Computed values

compound  symmetry  method  result
TaBe4C3  R-3m  r2SCAN meta-GGA  unit-cell volume (hexagonal axes) 376.8 Å³; number of formula units Z 6
HfTi2N2  No. 71  r2SCAN meta-GGA  cell volume 123.0 Å³; number of formula units Z 2